Simulation summary

LDA predicts that hexagonal Zr2S (P6_3/mmc) has a unit cell volume (6 atoms) of 115.3 Å³ and a volume per atom of 19.22 Å³.